First-principles data

r2SCAN+rVV10 predicts that CuSbS2 (P-1, No. 2) has a m*_DOS,h of 1.7 m0, a VB effective density of states at 300 K of 5.8e+19 cm^-3 and an energy separation ΔE to the next valence band of 0.41 eV.